Simulation summary

At the DFT-PBE level, rhombohedral ScInO$_{3}$ in No. 161 shows a volume of the unit cell (hexagonal axes) of 377.1 Å³ and a number of formula units Z of 6.

At the DFT-PBEsol level, monoclinic PtPdGe in No. 6 shows a conventional cell volume (Z = 3) of 135.1 Å³.

At the r2SCAN+rVV10 level, hexagonal Cu$_{2}$Ni$_{3}$La in No. 191 shows a volume of the conventional unit cell of 85.60 Å³ and a number of atoms in the cell of 6.

According to MACE-MPA-0 (machine-learned potential), tetragonal AgBa$_{2}$ in No. 139 has a conventional cell volume (6 atoms) of 270.7 Å³ and a volume per atom of 45.12 Å³.

At the r2SCAN+U level, rhombohedral WMg$_{3}$O$_{6}$ in No. 148 shows a cell volume (hexagonal axes, Z = 6) of 654.6 Å³ and a volume per atom of 10.91 Å³.

At the DFT-r2SCAN level, BiMgO3 in R3 shows a unit cell volume (hexagonal axes) of 378.0 Å³ and a number of atoms in the cell of 30.

According to r2SCAN+D3(BJ), tetragonal antimony pentafluoride in No. 87 has a unit cell volume of 158.3 Å³, a number of atoms in the cell of 12 and a volume per atom of 13.19 Å³.

According to PET-OMAD-S (machine-learned potential), tetragonal Zn$_{2}$CdSeTe$_{2}$ in No. 119 has a unit cell volume of 335.4 Å³ and a number of formula units Z of 2.